formula	space group	theory	remark	result
tetragonal RhTi2	I4/mmm	PBEsol	-	cell volume 89.11 Å³; number of atoms in the cell 6
2H-barium manganese trioxide	P63/mmc	r2SCAN	-	unit cell volume 137.4 Å³; number of atoms in the cell 10
tetragonal PbCr3P	P-421m	PBEsol	doubtful	unit cell volume 152.2 Å³; number of atoms in the cell 10
ScCuSSe	C2/m	HSE06	-	unit-cell volume 318.4 Å³; number of formula units Z 4
monoclinic Ca4Sr2TeS5	C2	PET-MAD-S 1.6 (machine-learned potential)	-	unit cell volume 627.0 Å³; number of atoms in the cell 24
hexagonal Ta2PbS2	P-6m2	r2SCAN+rVV10	-	unit cell volume (5 atoms) 105.5 Å³
monoclinic AlO2H2F	P21/c	r2SCAN+rVV10	-	volume of the unit cell (24 atoms) 184.1 Å³; volume per atom 7.670 Å³
monoclinic SnGeSi14	Cm	PBEsol	-	volume of the unit cell 672.8 Å³; number of formula units Z 2; volume per atom 21.02 Å³
hexagonal AgNa2Sb	P63/mmc	r2SCAN+rVV10	-	cell volume (8 atoms) 197.8 Å³
D022 titanium trialuminide	-	r2SCAN	-	volume of the conventional unit cell 125.2 Å³; number of formula units Z 2
orthorhombic AgRb2Cl	Cmcm	LDA	-	unit cell volume (Z = 4) 551.3 Å³; volume per atom 34.46 Å³
rhombohedral AlGaIn2As4	R3m	r2SCAN	-	unit cell volume (hexagonal axes) 614.4 Å³; number of atoms in the cell 24; volume per atom 25.60 Å³
FrCsAgScCl6	F-43m	r2SCAN+rVV10+SOC	-	unit cell volume 1127 Å³; number of formula units Z 4
hexagonal cadmium(II) selenide	-	PBEsol	-	conventional cell volume 112.1 Å³; number of formula units Z 2; volume per atom 28.01 Å³
monoclinic Zn3CdSe3Te	Cm	PET-OMAD-S (machine-learned potential)	-	volume of the conventional unit cell 402.3 Å³; number of atoms in the cell 16
K2ZnSe2	Ibam	r2SCAN	-	cell volume V (20 atoms) 588.0 Å³
V3NbCo2	P4/mmm	r2SCAN	doubtful	volume of the conventional unit cell (Z = 1) 80.07 Å³
tetragonal ZnCaN	P4/nmm	r2SCAN	-	cell volume 93.84 Å³; number of atoms in the cell 6; volume per atom 15.64 Å³
rhombohedral AuPd2Sr	R-3m	PBEsol	-	unit-cell volume (hexagonal axes) 267.4 Å³; number of atoms in the cell 12
Cd5ZnS2Te4	Cm	Stillinger-Weber (force field)	-	unit cell volume (24 atoms) 713.6 Å³; volume per atom 29.73 Å³
fluorite-type tin(IV) oxide	-	PET-OMAD-S (machine-learned potential)	-	volume of the unit cell (Z = 4) 131.4 Å³
hexagonal Y2NaCsSe4	P-6m2	HSE06	-	cell volume V 233.1 Å³; number of formula units Z 1; volume per atom 29.14 Å³
monoclinic Ti2MoHfSi4	Pm	PET-OMat-S (machine-learned potential)	-	cell volume 121.8 Å³; number of atoms in the cell 8; volume per atom 15.22 Å³
trigonal ZrScMg	P3m1	revTPSS	-	cell volume (Z = 1) 69.57 Å³